Simulation summary

Within DFT (r2SCAN), Hf4NiAl (space group I422, No. 97) is found to have a frequency of the lowest Γ-point optical mode (negative values denote imaginary frequencies) of 12.28 cm⁻¹. TlCu2SnCl8 (space group P-1) was studied in r2SCAN+U+rVV10, where its magnitude of the Cu spin magnetic moment with spin-orbit coupling equals 0.31 Bohr magnetons. Within HSE06+SOC, electrons in the conduction band of Ag2MgSnS4 (space group I-4, No. 82) is found to have a thermopower S with 1e+18 carriers/cm³ at 300 K of -303 μV/K, a thermopower S with 1e+19 carriers/cm³ at 300 K of -128 μV/K and a thermopower S with 1e+20 carriers/cm³ at 300 K of -35 μV/K. Within DFT (r2SCAN), CaIrGaSn (space group Amm2, No. 38) is found to have an interband imaginary permittivity ε″ at 0.5 eV of 50, an interband imaginary permittivity ε″ at 0.75 eV of 39, an interband imaginary permittivity ε″ at 1 eV of 24, an interband imaginary permittivity ε″ at 1.25 eV of 19, an interband imaginary permittivity ε″ at 1.5 eV of 19 and an interband imaginary permittivity ε″ at 2 eV of 13.